DFT results

PtRh2Ru (I-4m2), under uniaxial strain of +1.5% in the [001] direction, other dimensions fixed
functional: DFT (r2SCAN)
lowest optical phonon frequency at Γ (imaginary shown as negative): 149.5 1/cm

Pu3NaCl8 (R-3m)
functional: r2SCAN+rVV10
abs(m_spin) on Pu (SOC): 5.15 μ_B
net spin magnetisation including spin-orbit coupling: 16.60 μB per formula unit